Formula	Space group	System	Functional	Remark	Result
orthorhombic AsC₄Ti₆	Cmcm, no. 63	-	r²SCAN	-	product of λ and the phonons' mean square energy in r2SCAN, with any correction for spin-orbit coupling 346 meV²; logarithmic mean energy of the phonons that couple in r2SCAN, with any correction for spin-orbit coupling 38.0 meV
monoclinic AgInSe₃Zn	Cm, no. 8	samarium-for-silver substitution	r2SCAN+rVV10 with HSE06 band edges	further charges may be stable; 4f levels left out	transition level above valence band (+2/+1) 0.89 eV; transition level below conduction band (+2/+1) 0.06 eV; transition level above valence band (+1/0) 0.94 eV; transition level below conduction band (+1/0) 0.01 eV
monoclinic Cs₂MnP₂Se₆	P2₁/c, no. 14	-	r2SCAN+rVV10	-	distance to the next valence band of its spin 0.00 eV
tetragonal Al₃Ga₃Ta₂	P-4m2, no. 115	-	r²SCAN	-	field gradient Vzz (Ta) -22.7 ×10²¹ V/m²; field gradient's asymmetry (Ta) 0.12; quadrupole coupling size (Ta) 1740 MHz; highest NQR line (Ta) 372 MHz
triclinic F₅Mn₃O	P1, no. 1	-	r2SCAN+U	-	electrons per atom (filled shells, Mn 3d) 5.0; band centre from the valence band top (filled shells, Mn 3d) -2.82 eV; electrons per atom (filled shells, O 2p) 5.1; band centre from the valence band top (filled shells, O 2p) -3.19 eV; electrons per atom (filled shells, F 2p) 5.7; band centre from the valence band top (filled shells, F 2p) -5.14 eV
hexagonal NiRhTa	P6₃/mmc, no. 194	-	r²SCAN	-	reflectance (450 nm) 53 %; reflectance (550 nm) 48 %; reflectance (633 nm) 46 %; reflectance (650 nm) 47 %
Zr10In3Sb3	Fmm2	(100) surface	r²SCAN	-	work function 3.56 eV
CuGa4AlTe8	P-42m	-	r²SCAN	doubtful	mean electron effective mass 0.23 m_e
monoclinic Bi₂Ge₃S₆	C2/m, no. 12	p-type transport	r2SCAN with spin–orbit coupling	The undoped crystal's own electrons and holes change the coefficient by 10 μV/K or more up to 10¹⁸ per cm³ at 300 K, up to 10¹⁹ at 600 K and up to 10²⁰ at 900 K, and the second set's often at heavier doping and lower temperature too. Those values, of which some even have their sign reversed, hang on the gap, and on giving electrons and holes the same relaxation time. r2SCAN usually makes a gap too narrow. HSE06 gives these bands a gap of 0.38 eV	Seebeck coefficient at 600 K (doping 1e+19 per cm³) 130 μV/K; Seebeck coefficient at 600 K (doping 1e+20 per cm³) 190 μV/K; Seebeck coefficient at 600 K (doping 1e+21 per cm³) 51 μV/K
rhombohedral CaIn₄O₈Sc	R3m, no. 160	-	r²SCAN	-	wavelength (dip in reflectance) 650 nm; reflectance (dip in reflectance) 4 %
orthorhombic CrMo₂V₃	Cmmm, no. 65	-	r²SCAN	-	states at the Fermi level per eV per atom of its element (V 3d) 0.90; states at the Fermi level per eV per atom of its element (Mo 4d) 0.40; states at the Fermi level per eV per atom of its element (Cr 3d) 0.52
hexagonal AgPd₃	P6₃/mmc, no. 194	-	r²SCAN	the magnetic order is undecided	largest atomic moment 0.23 μB; magnetisation 0.12 T; size of the spin polarisation at Fermi level 15 %; lead of parallel spins over the best other order 1.1 meV per magnetic atom
Na	Im-3m	-0.75% biaxial strain in the (111) plane	r²SCAN	-	resistivity times mean free path, ρλ (in the basal plane) 14.21 10⁻¹⁶ Ω m²; resistivity times mean free path, ρλ (along c) 14.20 10⁻¹⁶ Ω m²; mean in-plane stress, positive in tension -0.100 GPa
orthorhombic Co₂Ga₂Ni	Cmcm, no. 63	-	r²SCAN	-	mean Bader charge (Co) -0.15 e; mean Bader charge (Ni) -0.33 e; mean Bader charge (Ga) 0.31 e
Si2Al3	R-3m	on the lattice of Ga2Al3	HISS	-	computed band gap 0.00 eV
Sr2Mg3Cu2	C2/m	-	r²SCAN	-	width of hyperbolic range 0.00 eV; mean interband ε2 from 800 to 2500 nm 39